Task: estimate the PBEsol+DMFT result for Co1 Si1 Zr1(010) surface (Pnma) (thickness t = 3.8 Å).
Answer: linear specific heat coefficient γ 9.237 mJ/(mol K²)

Q: What does PBEsol+DMFT give for Cr1 Cs1 O6 S1 (P312)?
A: The linear specific heat coefficient γ is 44.289 mJ/(mol K²).

Q: What does PBEsol+DMFT give for Fe4 Ga1 Ir2 Ru2 Ti4 Zn3 (Fmm2)?
A: The linear specific heat coefficient γ is 97.14 mJ/(mol K²).

Q: What does PBEsol+DMFT give for CuFeCoSnGe (Pmma)?
A: The linear specific heat coefficient γ is 20.405 mJ/(mol K²).

Task: estimate the PBEsol+DMFT result for Mo8 Ti1(100) surface (C2/m) (thickness t = 6.0 Å).
Answer: linear specific heat coefficient γ 28.728 mJ/(mol K²)

Task: estimate the PBEsol+DMFT result for N1 Ti6 Y2 (P-3m1) (pressure: 4.5 GPa).
Answer: linear specific heat coefficient γ 21.483 mJ/(mol K²)

Q: What does PBEsol+DMFT give for SrCo2P4 (I4/mmm)?
A: The linear specific heat coefficient γ is 12.418 mJ/(mol K²).

Task: estimate the PBEsol+DMFT result for Co3 Ni4 Pt1 (Cm).
Answer: linear specific heat coefficient γ 152.56 mJ/(mol K²)